rhombohedral Zn16AuLa2 (space group R3m, #160); r2SCAN; mean atomic volume 16.4 Å³/atom
orthorhombic WV14Nb (space group Cmmm, #65); r2SCAN (remark: metallic, and in good metals electrons carry most of the heat); B/G 3.24; longitudinal elastic wave velocity (vl) 5.51 km/s; speed of sound (transverse waves) 2.58 km/s; Debye velocity 2.90 km/s; Debye temp. 359 K; amorphous limit of the lattice thermal conductivity 1.0 W m-1 K-1
orthorhombic Cu2Fe (space group Fmmm, #69), +0.75% biaxial strain in the (001) plane; PBEsol (remark: not the ground state); N(E) within ~0.4 eV of EF 1.278 states/eV per atom; maximum local spin moment 2.101 Bohr magnetons; strain energy Es 0.659 meV/atom; direction-averaged in-plane stress σip (positive for tension) 0.975 GPa
trigonal SnCrNaF6 (space group P-31c, #163); r2SCAN+U; mean atomic volume 14.4 Å³/atom
triclinic C14H12F12I2N2 (space group P-1, #2); r2SCAN+D3(BJ) (remark: doubtful); me* 5.80 m_0
tetragonal Zr3GeO8 (space group I-42m, #121), Cu_Zr (4-fold site), 1 in 12; r2SCAN+rVV10; substitutional energy 12.15 eV
monoclinic Ta4MnAg5Cs10Te20 (space group C2/c, #15), V_Ag^{×}, Ag-rich; r2SCAN+rVV10; formation energy E_f 1.17 eV
monoclinic Pu3O5N (space group C2/c, #15); r2SCAN+U; number of 2p electrons per oxygen atom in filled states 4.7; occupied O 2p band center relative to the Fermi level -3.41 eV
LiPb2PdO6 (space group P21/c); r2SCAN; number of 6s electrons per lead atom in filled states 1.3; occupied Pb 6s band center relative to the Fermi level -7.72 eV; number of 6p electrons per lead atom in filled states 0.9; occupied Pb 6p band center relative to the Fermi level -4.84 eV; number of 4d electrons per palladium atom in filled states 7.8; occupied Pd 4d band center relative to the Fermi level -5.16 eV
monoclinic Rb5CsH6 (space group C2/m, #12); r2SCAN+rVV10; enthalpy of formation -0.28 eV per atom
tetragonal AlGa2InSb4 (space group I-4, #82), +3% uniaxial strain along [110], other dimensions held; PBEsol (remark: without LO-TO splitting); ω_max(Γ) 287 cm^-1
P-4m2 AlInAs2(100) [zincblende (110)] on Pnma ThSe2(100); r2SCAN+rVV10; work of separation W_sep 0.50 J/m2; shortest interfacial contact distance 2.41 Å; interfacial dipole energy -0.96 eV
MoIr3Al2 (space group P4/mmm), (110) surface, 10.2 Å film; r2SCAN; N(E) within ~0.2 eV of EF 0.582 states/eV per atom
orthorhombic Al4AuPdBa2 (space group Amm2, #38); r2SCAN; reflectance at 450 nm 41 %; reflectance at 550 nm 43 %; reflectance at 633 nm 48 %; reflectance at 650 nm 49 %
Ga2SbS4 (space group I4/m), +1.6% biaxial strain in the (001) plane; mBEEF; strain energy Es 5.463 meV/atom; direction-averaged in-plane stress σip (positive for tension) -0.306 GPa
tetragonal Ag5Pt4(110) surface (space group I4/mmm, #139), 12.0 Å film; PBEsol; calculated E_gap 0.00 eV